* In$_4$PAsSb$_2$ [#5]: PET-OMAD-S (machine-learned potential) unit cell volume 486.2 Å³, number of atoms in the cell 16, volume per atom 30.39 Å³
* AuCu$_4$In [#216]: DFT (PBEsol) unit cell volume 331.4 Å³, number of atoms in the cell 24, volume per atom 13.81 Å³
* NbGe2 [Fddd]: PET-OMat-S (machine-learned potential) unit cell volume (Z = 8) 397.3 Å³, volume per atom 16.56 Å³
* In$_4$PAs$_2$Sb [#38]: MACE-MPA-0 (machine-learned potential) unit cell volume 486.3 Å³, number of formula units Z 2
* Cs2SnF6 [P-3m1]: r²SCAN+SOC unit cell volume (Z = 1) 173.3 Å³
* MoW$_2$Mn$_6$Pt$_3$ [#12]: DFT (PBEsol) unit cell volume 309.6 Å³, number of atoms in the cell 24
* ZrSnO$_4$ [#47]: HSE06 hybrid DFT unit cell volume (12 atoms) 149.0 Å³
* SnCuO$_2$ [#129]: DFT-LDA unit cell volume (8 atoms) 110.6 Å³
* vanadium monoarsenide [#194]: DFT (PBEsol) unit cell volume 58.40 Å³, number of formula units Z 2
* ZrNiSi2 [Pmn21]: DFT (PBEsol) unit cell volume (Z = 2) 112.3 Å³
* NbMo$_3$ [#225]: SevenNet-0 (machine-learned potential) unit cell volume 263.2 Å³, number of formula units Z 4, volume per atom 16.45 Å³
* AuCd [#194]: DFT-LDA unit cell volume 82.65 Å³, number of formula units Z 2
* Ge3S2Se [Immm]: MACE-MPA-0 (machine-learned potential) unit cell volume (Z = 2) 253.2 Å³
* InB$_3$N$_4$ [#215]: MACE-MPA-0 (machine-learned potential) unit cell volume 65.13 Å³, number of atoms in the cell 8
* Nb$_3$Tl [#223]: SG4 unit cell volume (8 atoms) 147.0 Å³, volume per atom 18.38 Å³
* Mg$_2$AsCl [#166]: PBE+D3 unit cell volume (hexagonal axes) 260.0 Å³, number of atoms in the cell 12
* Ta$_3$ZrC$_4$ [#187]: r2SCAN meta-GGA unit cell volume 92.10 Å³, number of formula units Z 1, volume per atom 11.51 Å³
* hafnium orthosilicate [#5]: SevenNet-0 (machine-learned potential) unit cell volume (24 atoms) 560.5 Å³
* Ru$_7$Ir [#187]: DFT (PBEsol) unit cell volume 107.3 Å³, number of atoms in the cell 8
* CsZnSb [#194]: r²SCAN+rVV10 unit cell volume (6 atoms) 213.9 Å³, volume per atom 35.65 Å³
* Zn5Al [P63/mmc]: r2SCAN meta-GGA unit cell volume 175.1 Å³, number of atoms in the cell 12, volume per atom 14.59 Å³
* CdSn4S5 [I4]: SevenNet-l3i5 (machine-learned potential) unit cell volume 493.4 Å³, number of atoms in the cell 20
* K2NaInAs2 [Ibam]: HSE06 hybrid DFT unit cell volume (24 atoms) 709.7 Å³
* Mg2NiNF3 [P4/mmm]: r²SCAN+rVV10 unit cell volume (Z = 1) 72.73 Å³
* CaCuP [#38]: DFT (PBEsol) (remark: doubtful: it relaxed to a cell whose proportions differ from the given one's by over 8%) unit cell volume (Z = 2) 108.4 Å³
* marcasite-type ruthenium diphosphide: CHGNet 0.3.0 (machine-learned potential) unit cell volume (6 atoms) 90.10 Å³
* Mo$_4$GeC$_2$As [#187]: DFT (PBEsol) unit cell volume (Z = 1) 104.5 Å³
* BaMg$_2$Ag$_4$ [#139]: r²SCAN+rVV10 unit cell volume (Z = 2) 307.3 Å³
* Mn2SeTe [Pmmn]: r2SCAN meta-GGA (remark: not the ground state) unit cell volume (8 atoms) 183.1 Å³
* BeCrCl$_4$ [#132]: r²SCAN+rVV10 unit cell volume 302.5 Å³, number of atoms in the cell 12
* Li$_2$HfZn$_3$ [#123]: HSE06 hybrid DFT unit cell volume (Z = 1) 95.82 Å³
* MgZrHgB$_3$ [#164]: r2SCAN meta-GGA unit cell volume 154.0 Å³, number of formula units Z 2, volume per atom 12.83 Å³